Simulation summary

Formula	Symmetry	Theory	Result
Sc6O	P-31m, No. 162	r2SCAN	unit cell volume 146.9 Å³; number of formula units Z 1; volume per atom 20.99 Å³
yttrium monocarbide	Cc, No. 9	r²SCAN+rVV10	unit cell volume (Z = 80) 2738 Å³; volume per atom 17.11 Å³
Ge2Sb2S2Te3	Cm, No. 8	r2SCAN	unit cell volume 542.2 Å³; number of formula units Z 2
TiNbWAl9	Fmm2	rev-vdW-DF2	unit cell volume (Z = 4) 742.1 Å³
V3ScO4Br4	Fmm2, No. 42	r²SCAN+D3(BJ)-ATM	unit cell volume (Z = 4) 894.9 Å³; volume per atom 18.64 Å³
alpha-AgF2	Pbca	PBE+D3(BJ)	unit cell volume 173.0 Å³; number of atoms in the cell 12
ZnAuRhNb	I-4m2, No. 119	PBEsol	unit cell volume 121.2 Å³; number of formula units Z 2
Al5Ni4Co	P4/mmm, No. 123	rSCAN	unit cell volume 115.9 Å³; number of atoms in the cell 10
Zr2PdSi2	P4/mbm	PET-OMat-S (machine-learned potential)	unit cell volume 170.9 Å³; number of formula units Z 2
VCa5P4	R-3m, No. 166	r2SCAN	unit cell volume (hexagonal axes) 869.1 Å³; number of formula units Z 3; volume per atom 28.97 Å³
AuCu3-type In3Sc	Pm-3m, No. 221	PBEsol	unit cell volume 88.33 Å³; number of atoms in the cell 4; volume per atom 22.08 Å³
Ac3SbSe2	P6_3/mmc, No. 194	r²SCAN+rVV10	unit cell volume (Z = 2) 405.6 Å³
Ge3HfO8	P2/m, No. 10	SevenNet-0 (machine-learned potential)	unit cell volume 125.5 Å³; number of atoms in the cell 12; volume per atom 10.46 Å³
Pb2Si6C5Ge3	P3m1, No. 156	PBE	unit cell volume (Z = 1) 260.2 Å³; volume per atom 16.26 Å³
SnHf3O8	Amm2, No. 38	MACE-MPA-0 (machine-learned potential)	unit cell volume 273.7 Å³; number of formula units Z 2
Pd2Ti2ZrHf	P4mm, No. 99	r2SCAN	unit cell volume 107.0 Å³; number of formula units Z 1